Calculated properties

We ran DFT (r2SCAN) on lithium scandium pyrophosphate (LiScP2O7) (P2_1, No. 4) and found that its electronic permittivity is 2.67, its ionic permittivity is 4.22, its refractive index is 1.63, its birefringence is 0.037, its reflectance below the gap is 0.058 and its electronic polarisability is 11.8 Å³ per formula unit. We ran DFT (r2SCAN) on LaTiO2N (I212121) and found that its electronic permittivity is 7.71, its lowest optical vibration at Γ is -65 cm⁻¹ and its highest vibration at Γ, with the longitudinal shift is 888 cm⁻¹. We ran DFT (r2SCAN) on Li5NbO5 (C2/m) and found that its electronic permittivity is 3.60, its refractive index is 1.90, its birefringence is 0.101, its reflectance below the gap is 0.096, its electronic polarisability is 11.8 Å³ per formula unit and its highest polar longitudinal frequency is 822 cm-1. We ran DFT (r2SCAN) on M-yttrium niobate and found that its electronic permittivity is 4.47, its ionic permittivity is 15.1, its refractive index is 2.11, its birefringence is 0.113, its reflectance below the gap is 0.128 and its electronic polarisability is 9.45 Å³ per formula unit. When AgSiF5 (C2/c, No. 15) is calculated with DFT (r2SCAN), the electronic permittivity is 2.06, the ionic permittivity is 3.67, the refractive index is 1.44, the birefringence is 0.031, the reflectance below the gap is 0.032 and the electronic polarisability is 6.06 Å³ per formula unit. We ran DFT (r2SCAN) on La3NS3 (Pnma) and found that its electronic permittivity is 6.38, its ionic permittivity is 13.6, its refractive index is 2.53, its birefringence is 0.029, its reflectance below the gap is 0.187 and its electronic polarisability is 26.1 Å³ per formula unit. We ran HSE06, on the structure from r2SCAN+U on LiFeGe2O6 (C2/c, No. 15) and found that its electronic permittivity is 3.63. When gadolinium aluminate perovskite is calculated with PBE+D3, the electronic permittivity is 4.52. We ran hybrid DFT (HSE06) on KPbPS4 (Pnma, No. 62) and found that its electronic permittivity is 4.84, its refractive index is 2.20, its birefringence is 0.330, its reflectance below the gap is 0.140 and its electronic polarisability is 23.9 Å³ per formula unit. When NaAsS2 (P2_1/c, No. 14) is calculated with DFT (r2SCAN), the electronic permittivity is 5.26, the ionic permittivity is 3.10, the refractive index is 2.29, the birefringence is 0.396, the reflectance below the gap is 0.154 and the electronic polarisability is 13.2 Å³ per formula unit. We ran hybrid DFT (HSE06) on MnPtSbO6 (Pc, No. 7) and found that its electronic permittivity is 5.89, its refractive index is 2.43, its birefringence is 0.211, its reflectance below the gap is 0.173 and its electronic polarisability is 14.6 Å³ per formula unit. When Ca2VO3 (P-3m1, No. 164) is calculated with r2SCAN+U and HSE06, the electronic permittivity is 4.03, the ionic permittivity is 6.76, the refractive index is 2.01, the birefringence is 0.030, the reflectance below the gap is 0.112 and the electronic polarisability is 8.85 Å³ per formula unit.